DFT results

- TmPdSn (space group P6̄2m): r²SCAN Tm 5d electron count per atom (filled states) 2.1, centroid of the occupied Tm 5d PDOS (E_F = 0) -2.55 eV, Pd 4d electron count per atom (filled states) 9.3, centroid of the occupied Pd 4d PDOS (E_F = 0) -3.64 eV, Sn 5s electron count per atom (filled states) 1.3, centroid of the occupied Sn 5s PDOS (E_F = 0) -7.87 eV
- Zr₅Ga₂Se₂ (space group Cmce): r²SCAN Zr 4d electron count per atom (filled states) 3.2, centroid of the occupied Zr 4d PDOS (E_F = 0) -2.15 eV, Ga 4s electron count per atom (filled states) 1.1, centroid of the occupied Ga 4s PDOS (E_F = 0) -6.93 eV, Ga 4p electron count per atom (filled states) 2.4, centroid of the occupied Ga 4p PDOS (E_F = 0) -2.48 eV
- ErAu (space group Pm-3m): r²SCAN Er 5d electron count per atom (filled states) 2.2, centroid of the occupied Er 5d PDOS (E_F = 0) -2.84 eV, Au 5d electron count per atom (filled states) 9.6, centroid of the occupied Au 5d PDOS (E_F = 0) -5.18 eV
- BaVSi2O7 (space group I4/m): r²SCAN+U Ba 5p electron count per atom (filled states) 5.9, band center ε_5p − E_VBM of occupied Ba states -12.31 eV, V 3d electron count per atom (filled states) 3.0, band center ε_3d − E_VBM of occupied V states -3.61 eV, Si 3p electron count per atom (filled states) 0.9, band center ε_3p − E_VBM of occupied Si states -6.38 eV
- FeZr₆Br₁₄ (space group Cmce): r²SCAN+rVV10 Fe 3d electron count per atom (filled states) 6.8, band center ε_3d − E_VBM of occupied Fe states -1.59 eV, Zr 4d electron count per atom (filled states) 2.8, band center ε_4d − E_VBM of occupied Zr states -2.65 eV, Br 4p electron count per atom (filled states) 5.3, band center ε_4p − E_VBM of occupied Br states -3.52 eV
- NiPd₃ (space group P6₃/mmc): r²SCAN Ni 3d electron count per atom (filled states) 8.6, centroid of the occupied Ni 3d PDOS (E_F = 0) -2.47 eV, Pd 4d electron count per atom (filled states) 9.3, centroid of the occupied Pd 4d PDOS (E_F = 0) -2.78 eV
- CoGe4 (space group I4/mmm): r²SCAN Co 3d electron count per atom (filled states) 8.0, centroid of the occupied Co 3d PDOS (E_F = 0) -2.20 eV, Ge 4s electron count per atom (filled states) 1.4, centroid of the occupied Ge 4s PDOS (E_F = 0) -8.86 eV, Ge 4p electron count per atom (filled states) 2.6, centroid of the occupied Ge 4p PDOS (E_F = 0) -4.25 eV
- LaCo₆Si₄ (space group P6̄m2): r²SCAN La 5d electron count per atom (filled states) 2.6, centroid of the occupied La 5d PDOS (E_F = 0) -3.06 eV, La 4f electron count per atom (filled states) 0.2, centroid of the occupied La 4f PDOS (E_F = 0) -1.84 eV, Co 3d electron count per atom (filled states) 8.0, centroid of the occupied Co 3d PDOS (E_F = 0) -1.86 eV
- Mn₆NiGaN₂ (space group Fm3̄m): r²SCAN Mn 3d electron count per atom (filled states) 5.6, centroid of the occupied Mn 3d PDOS (E_F = 0) -2.91 eV, Ni 3d electron count per atom (filled states) 8.8, centroid of the occupied Ni 3d PDOS (E_F = 0) -1.92 eV, Ga 4s electron count per atom (filled states) 1.3, centroid of the occupied Ga 4s PDOS (E_F = 0) -7.72 eV
- Li6TlIrO6 (space group R-3m): r²SCAN O 2p electron count per atom (filled states) 5.2, band center ε_2p − E_VBM of occupied O states -3.44 eV
- Rh₂Se₃ (space group Pbcn): r²SCAN Rh 4d electron count per atom (filled states) 8.0, centroid of the occupied Rh 4d PDOS (E_F = 0) -2.93 eV, Se 4p electron count per atom (filled states) 4.3, centroid of the occupied Se 4p PDOS (E_F = 0) -4.08 eV
- Ti2NiPd (space group Pm): r²SCAN Ti 3d electron count per atom (filled states) 2.9, centroid of the occupied Ti 3d PDOS (E_F = 0) -1.91 eV, Ni 3d electron count per atom (filled states) 8.8, centroid of the occupied Ni 3d PDOS (E_F = 0) -2.18 eV, Pd 4d electron count per atom (filled states) 9.1, centroid of the occupied Pd 4d PDOS (E_F = 0) -4.30 eV